First-principles data

1. AgGeTaO5 (space group No. 15): DFT (r2SCAN) K 87.1 GPa
2. Y4GeO8 (space group Pnma): DFT (r2SCAN) K 127 GPa
3. ScNbO4 (space group No. 15): DFT (r2SCAN) K 157 GPa
4. orthorhombic In2Mo3O12: DFT (r2SCAN) K 27.1 GPa
5. K3Ho(PO4)2 (space group No. 11): DFT (r2SCAN) K 60.0 GPa